{"formula": "tetragonal HfPbBa2O6", "sg": "P4/mmm", "xc": "DFT (PBE)", "unit cell volume (Z = 1) [Å³]": 155.7}
{"formula": "hexagonal AlNi2Nb", "sg": "P6_3/mmc", "xc": "DFT (PBEsol)", "unit cell volume (8 atoms) [Å³]": 106.1}